r²SCAN+rVV10 predicts that MoSBr (space group F-43m) has a volume of the conventional unit cell (48 atoms) of 986.4 Å³.

DFT (PBE) predicts that Li₂TaSbN₄ (space group C2/m) has a volume of the conventional unit cell of 179.9 Å³ and a number of atoms in the cell of 16.

PET-OMat-S (machine-learned potential) gives LaPdP (space group I4₁md) a volume of the conventional unit cell (Z = 4) of 256.3 Å³ and a volume per atom of 21.36 Å³.

DFT-LDA predicts that cubic perovskite BaNbO₃ has a volume of the conventional unit cell (5 atoms) of 65.72 Å³.

r²SCAN+rVV10 predicts that TiGeO4 (space group P-421m) has a volume of the conventional unit cell (12 atoms) of 117.7 Å³.

HSE06+D3(BJ) gives HfZrTaTe4Se2 (space group Cm) a volume of the conventional unit cell of 455.3 Å³ and a number of formula units Z of 2.

r²SCAN+D3(BJ) predicts that Ag₅Sn (space group P6̄2m) has a volume of the conventional unit cell of 106.8 Å³, a number of atoms in the cell of 6 and a volume per atom of 17.80 Å³.

r²SCAN+rVV10 predicts that ZnCrO3 (space group P-1) has a volume of the conventional unit cell of 98.40 Å³ and a number of formula units Z of 2.